r2SCAN+rVV10 run on CsCl-type ScSb finished: unit cell volume = 46.86 Å³, number of formula units Z = 1
MACE-MPA-0 (machine-learned potential) run on LaSnO (lanthanum tin oxide) (P4/nmm) finished: unit cell volume = 138.3 Å³, number of atoms in the cell = 6
HSE06 run on La-Pt-Cu-Ag compound La4Pt2CuAg5 (Fmm2) finished: unit cell volume = 1156 Å³, number of formula units Z = 4
r²SCAN run on CaZn3S4 (Cmc21) finished: unit cell volume (32 atoms) = 660.5 Å³
rev-vdW-DF2 run on Mo3SnS8 (molybdenum tin sulfide) (P-6m2) finished: unit cell volume = 228.0 Å³, number of atoms in the cell = 12
r²SCAN run on Cu-Ni-In compound Cu2NiIn (Pnma) finished: unit cell volume = 443.2 Å³, number of atoms in the cell = 32
r²SCAN run on EuFe2Si2 (europium iron silicide) (I4/mmm) (remark: doubtful: it relaxed to a cell whose proportions differ from the given one's by over 8%) finished: unit cell volume = 161.3 Å³, number of formula units Z = 2
PBEsol run on HfZrTi6Si8 (Cmmm) finished: unit cell volume = 477.0 Å³, number of atoms in the cell = 32
PET-OMat-S (machine-learned potential) run on Li2Bi (Fd-3m) finished: unit cell volume (24 atoms) = 510.3 Å³, volume per atom = 21.26 Å³
r²SCAN run on Hf3RhCoCuAl3 (P-6) finished: unit cell volume = 143.4 Å³, number of atoms in the cell = 9, volume per atom = 15.94 Å³
rVV10 run on C22H15I2O6P (P1) finished: unit cell volume = 545.5 Å³, number of atoms in the cell = 46
HSE06 run on BaAuHSe (R3m) finished: unit cell volume (hexagonal axes) = 388.1 Å³, number of formula units Z = 3, volume per atom = 32.34 Å³
revTPSS run on Ti-Rh-Cu-Al compound TiRhCuAl (F-43m) finished: unit cell volume = 218.8 Å³, number of formula units Z = 4, volume per atom = 13.68 Å³
r²SCAN run on BaPdPt2 (C2/m) finished: unit cell volume (Z = 8) = 689.9 Å³
r²SCAN run on Ti2MnPtSb2 (titanium manganese platinum antimonide) (R3m) finished: unit cell volume (hexagonal axes) = 346.3 Å³, number of formula units Z = 3
PBEsol run on ZnO (zinc oxide) (P3m1) finished: unit cell volume (Z = 5) = 118.5 Å³, volume per atom = 11.85 Å³